Simulation summary

r²SCAN predicts that Ni2Ga2Sn (#164) has a unit cell volume (5 atoms) of 75.85 Å³. r²SCAN gives Sr2IrO4 (#64) a unit cell volume (Z = 4) of 388.6 Å³. r²SCAN predicts that Sr3CuGa3 (#12) has a unit cell volume of 761.6 Å³, a number of atoms in the cell of 28 and a volume per atom of 27.20 Å³. r²SCAN predicts that PbCuOsO5 (C2/c) has a unit cell volume (Z = 4) of 429.8 Å³. PBE gives NdMnGa3 (#62) a unit cell volume (20 atoms) of 388.4 Å³ and a volume per atom of 19.42 Å³. r²SCAN predicts that TaW4Ti3 (#65) has a unit cell volume (16 atoms) of 262.6 Å³. r²SCAN gives Pd3S8 (R-3) a unit cell volume (hexagonal axes) of 605.2 Å³, a number of atoms in the cell of 33 and a volume per atom of 18.34 Å³. PET-MAD-S 1.6 (machine-learned potential) gives Ti4Zn (#69) (remark: doubtful: it relaxed to a cell whose proportions differ from the given one's by over 8%) a unit cell volume (Z = 4) of 332.6 Å³ and a volume per atom of 16.63 Å³. r2SCAN+D3(BJ) predicts that C5N4 (R3c) has a unit cell volume (hexagonal axes, Z = 6) of 745.2 Å³ and a volume per atom of 13.80 Å³. r2SCAN+U predicts that Mn4O7F (#9) has a unit cell volume (Z = 4) of 457.4 Å³. r²SCAN predicts that Au2Bi (I4/mmm) has a unit cell volume (6 atoms) of 129.8 Å³. r2SCAN+rVV10 predicts that Ga2Si2O7 (#14) has a unit cell volume of 238.5 Å³ and a number of formula units Z of 2. PW91 predicts that ilmenite-type MgSnO3 (#148) has a unit cell volume (hexagonal axes, 30 atoms) of 350.1 Å³. HSE06 gives Si5Ge3 (#1) a unit cell volume of 153.1 Å³ and a number of formula units Z of 1. r²SCAN predicts that Ag4InF8 (#166) has a unit cell volume (hexagonal axes) of 670.8 Å³ and a number of formula units Z of 3. PET-OMat-S (machine-learned potential) predicts that NbWCr4 (#51) has a unit cell volume of 162.5 Å³, a number of atoms in the cell of 12 and a volume per atom of 13.54 Å³. PET-OMat-S (machine-learned potential) predicts that HgAl2 (#225) has a unit cell volume (12 atoms) of 251.1 Å³ and a volume per atom of 20.93 Å³. LDA predicts that Ir2P3N (P21) has a unit cell volume (12 atoms) of 161.6 Å³ and a volume per atom of 13.47 Å³. r²SCAN predicts that RbXeF5 (#8) has a unit cell volume (Z = 2) of 260.0 Å³ and a volume per atom of 18.57 Å³. r2SCANh gives cubic PbHfO3 a unit cell volume of 70.20 Å³ and a number of atoms in the cell of 5. PBEsol predicts that Pb5HgS4Se2 (#187) has a unit cell volume of 377.5 Å³ and a number of atoms in the cell of 12. HSE06 predicts that rock salt ZnTe has a unit cell volume (Z = 4) of 188.9 Å³. HSE06 predicts that MoW2Co (#40) has a unit cell volume (16 atoms) of 235.7 Å³. r²SCAN predicts that Cu2IO6 (#18) has a unit cell volume (18 atoms) of 190.1 Å³. PBE predicts that β-Ge3N4 has a unit cell volume of 176.8 Å³ and a number of atoms in the cell of 14. r²SCAN predicts that Sc2PdAl3 (R-3m) has a unit cell volume (hexagonal axes, Z = 3) of 314.1 Å³. r²SCAN gives NiGa3O3 (C2/m) a unit cell volume (84 atoms) of 943.3 Å³. PBEsol predicts that SrCaO2 (#62) has a unit cell volume of 247.6 Å³ and a number of formula units Z of 4. PET-OMAD-S+D3(BJ) (machine-learned potential) gives AuHgS (#12) (remark: doubtful: it relaxed to a cell whose proportions differ from the given one's by over 8%) a unit cell volume of 259.7 Å³, a number of atoms in the cell of 12 and a volume per atom of 21.64 Å³. r²SCAN predicts that SrAgZnGa2 (#119) has a unit cell volume of 210.4 Å³, a number of formula units Z of 2 and a volume per atom of 21.04 Å³. SevenNet-l3i5 (machine-learned potential) gives BaSr4La (#38) a unit cell volume (12 atoms) of 623.1 Å³. r²SCAN predicts that garnet-type Li3Eu3Te2O12 has a unit cell volume of 1923 Å³ and a number of atoms in the cell of 160.